Within G0W0 with the Bethe-Salpeter equation (from r²SCAN), triclinic CdGe₂O₅ (P1̄, no. 2) is found to have a G0W0-BSE energy of the first direct exciton of 4.20 eV and a calculated exciton binding energy included in the optical gap of 0.26 eV.